| crystal | space group | case | experimental value | functional | remark | result |
|---|---|---|---|---|---|---|
| AgPdTe | F-43m | - | - | r2SCAN meta-GGA | - | reflectance (450 nm) 38 %; reflectance (550 nm) 24 %; reflectance (633 nm) 14 %; reflectance (650 nm) 19 % |
| Li8GeO6 | P6_3cm | - | - | r2SCAN meta-GGA | signs depend on the cell's orientation | piezoelectric strain coefficient (d15) -0.7 pC/N; piezoelectric strain coefficient (d31) -0.3 pC/N; piezoelectric strain coefficient (d33) -1.0 pC/N |
| MgP4 | P2_1/c | - | - | GW (G0W0@r2SCAN) | - | calculated band gap 1.4 eV |
| LaMn2Si2 | Imma | - | - | r2SCAN meta-GGA | - | nearest neighbours (Si–Si) 2.41 Å; nearest neighbours (Mn–Si) 2.52 Å; nearest neighbours (La–Si) 3.17 Å |
| Sr3TaAs3O | Pnma | - | - | r2SCAN+rVV10 | - | highest phonon frequency 695 cm-1; highest longitudinal phonon frequency at gamma 695 cm-1; mean phonon frequency 174 cm-1; Debye temperature of the mean phonon frequency 333 K; widest phonon gap 308 cm-1; zero point energy 32.3 meV/atom |
| KReO4 | I41/amd | - | KReO4 (tetragonal, I41/a): density = 4.68 g/cm³ | r2SCAN meta-GGA | - | density 4.15 g/cm³; energy above competing phases 32 meV/atom; cohesive energy 5.32 eV/atom |
| Cs2Te3 | Cmc2_1 | - | - | r2SCAN + SOC | The undoped crystal's own electrons and holes change the coefficient by 10 μV/K or more up to 10¹⁸ per cm³ at 600 K and up to 10¹⁹ at 900 K, and the second set's often at heavier doping and lower temperature too. Those values, of which some even have their sign reversed, hang on the gap, and on giving electrons and holes the same relaxation time. r2SCAN usually makes a gap too narrow. HSE06 gives these bands a gap of 1.08 eV | undoped Seebeck coefficient (a, 600 K) -509 μV/K; undoped Seebeck coefficient (a, 900 K) -370 μV/K; undoped Seebeck coefficient (c, 600 K) -412 μV/K; undoped Seebeck coefficient (c, 900 K) -333 μV/K |
| As3P | Pmm2 | - | - | r2SCAN meta-GGA | - | unscreened plasma energy of free electrons 2.38 eV; least unscreened plasma energy over polarisations 1.52 eV; lowest plasmon 18.97 eV; sunlight absorbed by an opaque piece 44 %; width of hyperbolic range 0.44 eV |
| Hf7C5Cl4 | P-3m1 | wavelength: 555, thickness: 200 | - | DFT (PBEsol) | - | least plasma energy over polarisations 0.22 eV; ratio of the second-greatest to the greatest of the three principal plasma energies 1; width of the clear window above the lowest plasmon 0.00 eV; reflectance at 555 nm 27 %; plasmonic quality −ε1/ε2 at 555 nm 0.00; lightness L* 60 |
| C11H9CeN2O7 | P-1 | - | - | r2SCAN+rVV10 | - | elastic constant (C24) -0.8 GPa; elastic constant (C25) -2.8 GPa; elastic constant (C26) -3.4 GPa; elastic constant (C34) -3.0 GPa; elastic constant (C35) 3.8 GPa; elastic constant (C36) 1.8 GPa |
| alpha-BiAsO4 | - | bismuth vacancy defect (VBi) | - | r2SCAN with HSE06 band edges | - | unpaired electrons (charge +1) 2; unpaired electrons (charge -2) 1; unpaired electrons (charge -3) 0.00 |
| Ba3Si2As4 | C2/c | As vacancy, site 8f at 0.24 0.43 0.25, in the growth that favours it most | - | r2SCAN+rVV10 with HSE06 band edges | further charges may be stable | formation energy with Fermi level at valence band top (charge +3) 0.65 eV; formation energy with Fermi level at valence band top (charge +2) 0.85 eV; formation energy with Fermi level at valence band top (charge +1) 1.01 eV; formation energy with Fermi level at valence band top (charge 0) 2.32 eV |
| C24H20BRb | I-42m | - | - | r2SCAN+rVV10 | - | elastic constant (C11) 13.5 GPa; elastic constant (C12) 8.5 GPa; elastic constant (C13) 6.5 GPa; elastic constant (C33) 22.7 GPa; elastic constant (C44) 4.1 GPa; elastic constant (C66) 8.9 GPa |
| Ba3B2S6 | C2/m | - | - | r2SCAN+rVV10 | - | energy above hull 64 meV/atom; cohesive energy 5.05 eV/atom; density 3.61 g/cm³ |
| Sr2NbN3 | Cmc2_1 | - | - | r2SCAN meta-GGA | - | electron Frohlich coupling 1.64; electron polaron binding 99 meV; electron polaron mass 1.3 m_e; hole Frohlich coupling 3.63; hole polaron binding 228 meV; hole polaron mass 11 m_e |
| Pt(100)/RuTe2(100) junction | - | - | - | r2SCAN+rVV10 | - | shortest distance across 2.52 Å; interface dipole 1.14 eV |